Computed values

CsNa₂VO₄ (cesium sodium vanadium oxide) in No. 121 was studied in SCAN+rVV10, where its volume of the conventional unit cell equals 261.1 Å³ and its number of atoms in the cell equals 16.

Within PBEsol+D3, Ga₅P₂AsSb₂ in No. 119 is found to have a cell volume (20 atoms) of 475.6 Å³.

Within DFT-r2SCAN, Hf3TiN4 in R-3m is found to have a cell volume V (hexagonal axes) of 266.4 Å³, a number of atoms in the cell of 24 and a volume per atom of 11.10 Å³.

Within DFT-r2SCAN, Nowotny–Juza LiZnN is found to have a volume of the unit cell of 115.6 Å³ and a number of atoms in the cell of 12.

Within B1WC, Mg₃WO₆ (magnesium tungsten oxide) in No. 146 is found to have a unit cell volume (hexagonal axes, 30 atoms) of 311.0 Å³.

SrHfNiAs2 in I-4m2 was studied in DFT-HSE06, where its cell volume V (Z = 2) equals 217.3 Å³ and its volume per atom equals 21.73 Å³.

Sc₄Bi₃Te (scandium bismuth telluride) in No. 65 was studied in DFT-HSE06, where its volume of the unit cell (Z = 2) equals 423.1 Å³.

Rb2P3N3 in Fmmm was studied in DFT (LDA) (remark: doubtful: it relaxed to a cell whose proportions differ from the given one's by over 8%), where its unit cell volume equals 695.4 Å³ and its number of atoms in the cell equals 32.

MgZn₂S₃ (magnesium zinc sulfide) in No. 119 was studied in PET-OMat-S (machine-learned potential), where its conventional cell volume equals 253.7 Å³ and its number of formula units Z equals 2.

intermetallic YNi in No. 221 was studied in DFT-PBEsol, where its volume of the unit cell equals 36.99 Å³ and its number of atoms in the cell equals 2.

intermetallic Rh₅Al₃ in No. 65 was studied in DFT-HSE06, where its unit cell volume equals 213.9 Å³, its number of atoms in the cell equals 16 and its volume per atom equals 13.37 Å³.

Within r2SCAN+U, CaCoCmO₄ in No. 107 is found to have a unit cell volume (14 atoms) of 164.5 Å³ and a volume per atom of 11.75 Å³.

intermetallic Fe₉Al₂Ga in No. 164 was studied in DFT-PBEsol, where its volume of the conventional unit cell equals 140.0 Å³ and its number of formula units Z equals 1.

Within r2SCAN0, villiaumite (NaF) is found to have a volume of the conventional unit cell (8 atoms) of 95.04 Å³.

intermetallic Sc₄Ag₄AlGa₃ in No. 44 was studied in DFT-PBEsol, where its unit cell volume equals 431.4 Å³ and its number of formula units Z equals 2.

Within PET-OMat-S (machine-learned potential), MgFeF₄ (magnesium iron fluoride) in No. 65 is found to have a unit cell volume (Z = 2) of 145.0 Å³.